{"compound": "CaCeI4", "space_group": "P2/m", "method": "r²SCAN+rVV10", "E above hull [meV per atom]": 57, "energy of cohesion [eV/atom]": 3.71, "density of states at the Fermi level [per eV per atom]": 0.48, "unrenormalized Sommerfeld coefficient γ0 [mJ/(mol K²)]": 6.78, "density ρ [g cm⁻³]": 4.60, "ΔEf with SOC [eV/atom]": -1.622}